Calculated properties

We ran rev-vdW-DF2 on PdGeO3 (C2/m) and found that its mean electron mass is 1.38 electron masses.

When potassium lithium manganese phosphide (K2LiMnP2) (Ibam) is calculated with DFT-r2SCAN, the field gradient Vzz (P) is 1.80 ×10²¹ V/m² and the field gradient's asymmetry (P) is 0.82.

We ran r2SCAN + spin-orbit coupling on monoclinic Y2MoO6 and found that its valence spin splitting is 0.00 meV, its valence spin splitting coefficient α is 0.00 eV Å, its conduction spin splitting is 0.00 meV and its conduction spin splitting coefficient α is 0.00 eV Å.

We ran DFT-HSE06 on Sr7Pb2B2N4 (P4/nmm) and found that its calculated band gap is 0.0 eV.

When lead bismuth oxide (Pb3Bi4O9) (R3) is calculated with DFT-HSE06, the calculated least direct gap is 3.10 eV, the calculated band gap with spin-orbit coupling is 2.89 eV, the density is 7.82 g/cm³ and the energy above competing phases is 76 meV/atom.

We ran HSE06+D3 on CdI2-type tin diselenide and found that its calculated band gap is 1.1 eV. When it is measured, the band gap is 1.02 eV.

When Pa2SCl8 (C2/m) is calculated with r2SCAN+rVV10, the nearest neighbours (Pa–Cl) is 2.48 Å and the nearest neighbours (Pa–S) is 2.58 Å.

We ran r2SCAN+D3(BJ)+SOC on C26H16S2 (P2_1/c) (remark: doubtful: it includes the strain energy of another functional's geometry) and found that its energy of formation is 0.0 eV per atom.

We ran r2SCAN+rVV10 on La6SnP2Se3 (C2/m) and found that its field gradient Vzz (Sn) is -1.32 ×10²¹ V/m², its field gradient's asymmetry (Sn) is 0.42, its field gradient Vzz (P) is 0.57 ×10²¹ V/m² and its field gradient's asymmetry (P) is 0.57.

We ran r2SCAN+U shifted to the HSE06 gap on gallium vanadium oxide (Ga2V3O8) (C2/c) and found that its refractive index at 589 nm (along b) is 2.18, its refractive index at 589 nm (at 43° from a) is 2.24 and its refractive index at 589 nm (at 43° from c) is 2.62.

We ran DFT-r2SCAN on the In 3d core level of LaNiIn4 (Cmcm) (reference: indium, in space group 139) and found that its binding energy from the Fermi level is 443.78 eV, its binding energy shift is -0.12 eV, its initial state part of the shift is -0.10 eV and its screening part of the shift is -0.02 eV.

We ran DFT-r2SCAN on L12 ZrPt3 (Pm-3m) and found that its shear modulus is 111 GPa and its Young's modulus is 288 GPa.

When Ba6As3O (Cmc2_1) is calculated with r2SCAN+rVV10, the rms displacement along one axis at 298 K (Ba) is 0.135 Å, the rms displacement along one axis at 298 K (As) is 0.137 Å and the rms displacement along one axis at 298 K (O) is 0.141 Å.

When C8H10Br2N6O2Zn (P-1) is calculated with r2SCAN+rVV10, the electron mass (at 2° from b) is 4.8 m_e and the electron mass (at 9° from a) is 18 m_e.

When Hf6ZnAl (P4/mmm) is calculated with DFT-r2SCAN, the resistivity times mean free path along worst axis is 16.1 ×10⁻¹⁶ Ω m².

When In2TeS4(101) (I4/m) (S termination above In, S and Te, from the bulk band edges) is calculated with DFT-HSE06, the surface ionization energy is 6.4 eV.